Computed values

NiSnP$_{2}$O$_{8}$ [P2$_{1}$/m, monoclinic]; r2SCAN+U; total magnetic moment per formula unit 0.00 μB
CuCo$_{7}$ [Fm$\bar{3}$m, cubic]; LDA (VWN) (remark: another spin order may be lower); total magnetic moment per formula unit 10.77 μB
Zn$_{4}$Pt$_{4}$La$_{3}$ [Immm, orthorhombic]; r2SCAN+rVV10; total magnetic moment per formula unit 0.00 μB
W$_{5}$V$_{9}$Se$_{24}$ [Pmm2, orthorhombic]; r²SCAN (remark: the magnetic order is undecided); total magnetic moment per formula unit 4.74 μB
CoBaF$_{6}$ [R$\bar{3}$m, rhombohedral]; r2SCAN+rVV10 (remark: other calculations of this phase find no net moment); total magnetic moment per formula unit 5.00 μB
TaCu$_{2}$LiSe$_{4}$ [P$\bar{4}$2m, tetragonal]; r²SCAN; total magnetic moment per formula unit 0.00 μB
UO2 [Fm-3m]; r2SCAN+rVV10 (remark: in its own antiferromagnetic order); total magnetic moment per formula unit 0.00 μB
Pd$_{2}$Ni$_{5}$Cr [I4/mmm, tetragonal]; r²SCAN; total magnetic moment per formula unit 5.42 μB
CoMn$_{7}$Na$_{4}$O$_{16}$ [P2/m, monoclinic]; r²SCAN (remark: another spin order may be lower); total magnetic moment per formula unit 25.98 μB
PaTl$_{2}$Te$_{3}$O$_{12}$ [R$\bar{3}$m, rhombohedral]; r²SCAN; total magnetic moment per formula unit 0.00 μB
Nb2VSe4 [C2/m]; r²SCAN (remark: not the ground state); total magnetic moment per formula unit 2.25 μB
FePbF$_{7}$ [P2$_{1}$, monoclinic]; r2SCAN+U; total magnetic moment per formula unit 0.00 μB